Computed values

crystal & space group & theory & result \\
\hline
MoBe3B2 & P6/mmm & r2SCAN & conventional cell volume 48.54 Å³; number of atoms in the cell 6 \\
Sc₂InN₃ & C2/m & PBEsol & conventional cell volume 279.1 Å³; number of formula units Z 4; volume per atom 11.63 Å³ \\
Au₃NbTe₄ & P-43m & r²SCAN+rVV10 & conventional cell volume (8 atoms) 239.4 Å³ \\
tetragonal strontium hafnate & - & MACE-MPA-0 (machine-learned potential) & conventional cell volume 278.9 Å³; number of atoms in the cell 20 \\
AgY2AsTe2 & I-4m2 & r²SCAN+SOC & conventional cell volume 429.9 Å³; number of atoms in the cell 12 \\
NaYP₂S₆ & P-1 & r2SCAN & conventional cell volume 454.4 Å³; number of atoms in the cell 20 \\
sodium bismuth tungstate & P-1 & r²SCAN+rVV10 & conventional cell volume (24 atoms) 313.9 Å³ \\
sodium hexafluorobismuthate & Fm-3m & PBEsol & conventional cell volume (Z = 4) 637.1 Å³ \\
Hf₂Pd₂Tl & P4/mbm & r2SCAN & conventional cell volume (10 atoms) 191.6 Å³; volume per atom 19.16 Å³ \\
La4NiTi2N7 & I4mm & r2SCAN & conventional cell volume (Z = 2) 431.5 Å³ \\
YZr₂Mo₄Ge₂Si₂ & Immm & r2SCAN & conventional cell volume 387.2 Å³; number of formula units Z 2 \\
yttrium orthoaluminate & Pnma & PBE & conventional cell volume 208.8 Å³; number of formula units Z 4 \\
Pb₇Bi₄Se₁₃ & C2/m & LDA & conventional cell volume (48 atoms) 1330 Å³ \\
Cd₄Zn₃S₇ & Imm2 & TPSS & conventional cell volume 649.2 Å³; number of atoms in the cell 28; volume per atom 23.19 Å³ \\
Sc₂InAlO₆ & P-6m2 & PBEsol & conventional cell volume 116.7 Å³; number of atoms in the cell 10 \\
LaPd₂Al₁₀ & Fmmm & r2SCAN & conventional cell volume (52 atoms) 890.8 Å³ \\
barium zinc germanate & P6₃ & r²SCAN+rVV10 & conventional cell volume 651.4 Å³; number of formula units Z 6; volume per atom 15.51 Å³ \\
Zr₂Ti₃Ni₂ & C2/m & r2SCAN & conventional cell volume 238.0 Å³; number of atoms in the cell 14; volume per atom 17.00 Å³ \\
Hf₃Si₃N₈ & P-6 & vdW-DF2 & conventional cell volume 200.7 Å³; number of atoms in the cell 14 \\
TlSnI3 & R3c & r2SCAN & conventional cell volume (hexagonal axes, Z = 6) 1369 Å³ \\
AgIrF₇ & Imma & PBE & conventional cell volume (Z = 4) 779.8 Å³ \\
Ti₂TaNbN₄ & I4/mmm & MACE-MPA-0 (machine-learned potential) & conventional cell volume 163.7 Å³; number of formula units Z 2 \\
bismuth oxysulfide & Pnnm & r2SCAN & conventional cell volume (10 atoms) 180.5 Å³ \\
CaInN & P4/nmm & r²SCAN+rVV10 & conventional cell volume (Z = 2) 108.1 Å³ \\